| formula | space group | functional | Sommerfeld coefficient γ [mJ/(mol K²)] |
|---|---|---|---|
| intermetallic Ti5MoRh4 | P4/mmm | PBEsol+DMFT | 24.71 |